crystal & space group & theory & remark & enthalpy of mixing ΔH_mix from the R-3m end members LaTlSe2 and YTlSe2 [meV/atom] \\
\hline
La2YTl3Se6 & C2/m & M06-SX & doubtful: it includes the strain energy of another functional's geometry & 5.693 \\